DFT results

PrMo₂Si₂C (P4/mmm) by r²SCAN -> cell volume V (Z = 1) 97.08 Å³